Calculated properties

| Crystal | Space group | Case | Method | Result |
|---|---|---|---|---|
| Ag2BiMnS4 (silver bismuth manganese sulfide) | Pmn21, No. 31 | - | DFT-r2SCAN | shear modulus G 8.2 GPa; tensile modulus 23.1 GPa; Poisson's ratio 0.42; density 5.20 g cm⁻³; bulk modulus under hydrostatic loading 42.0 GPa; universal anisotropy index A^U 0.79 |
| V5C2 (vanadium carbide) | C2/c, No. 15 | - | DFT-r2SCAN | shear modulus G 127 GPa; tensile modulus 329 GPa; Poisson's ratio 0.29; density 6.25 g cm⁻³; bulk modulus under hydrostatic loading 264 GPa; universal anisotropy index A^U 0.24 |
| Ni-In compound NiIn4 | Im-3m, No. 229 | - | DFT-r2SCAN | shear modulus G 27.2 GPa; tensile modulus 72.0 GPa; Poisson's ratio 0.32; density 7.53 g cm⁻³; bulk modulus under hydrostatic loading 67.0 GPa; universal anisotropy index A^U 0.59 |
| SiN | Pbca, No. 61 | - | DFT-r2SCAN | shear modulus G 107 GPa; tensile modulus 266 GPa |
| Ba-Ag-Au compound Ba5AgAu4 | P4/mmm, No. 123 | - | DFT-r2SCAN | shear modulus G 14.1 GPa; tensile modulus 37.1 GPa; Poisson's ratio 0.32; density 8.21 g cm⁻³; bulk modulus under hydrostatic loading 34.2 GPa; universal anisotropy index A^U 0.09 |
| Hf-Pt-Cu-In compound HfPtCuIn | F-43m, No. 216 | - | DFT-r2SCAN | shear modulus G 39.9 GPa; tensile modulus 111 GPa; Poisson's ratio 0.39; density 13.5 g cm⁻³; bulk modulus under hydrostatic loading 163 GPa; universal anisotropy index A^U 5.2 |
| C10H28Cl4P4Si | P-1, No. 2 | - | r²SCAN+rVV10 | shear modulus G 4.6 GPa; tensile modulus 12.1 GPa; Poisson's ratio 0.32; density 1.46 g cm⁻³; bulk modulus under hydrostatic loading 10.7 GPa; universal anisotropy index A^U 2.3 |
| Mg2Pd6Te | P-62m | - | DFT-r2SCAN | shear modulus G 36.5 GPa; tensile modulus 99.9 GPa; Poisson's ratio 0.37; density 9.25 g cm⁻³; bulk modulus under hydrostatic loading 124 GPa; universal anisotropy index A^U 0.06 |
| Y2Ga2SnGe2O12 | P-1, No. 2 | spin polarisation off | r²SCAN+U+rVV10 | shear modulus G 51.2 GPa; tensile modulus 133 GPa |
| ZrTiRu4Sn2 | P4/mmm | - | r²SCAN+rVV10 | shear modulus G 123 GPa; tensile modulus 311 GPa |
| CaCd2 | P63/mmc | - | DFT-r2SCAN | shear modulus G 27.8 GPa; tensile modulus 69.6 GPa; Poisson's ratio 0.25; density 5.89 g cm⁻³; bulk modulus under hydrostatic loading 46.6 GPa; universal anisotropy index A^U 0.06 |
| ordered Mg3Ga0.5Al0.5 | P4/mmm, No. 123 | - | DFT-r2SCAN | shear modulus G 26.0 GPa; tensile modulus 66.0 GPa; Poisson's ratio 0.27; density 2.47 g cm⁻³; bulk modulus under hydrostatic loading 47.8 GPa; universal anisotropy index A^U 0.15 |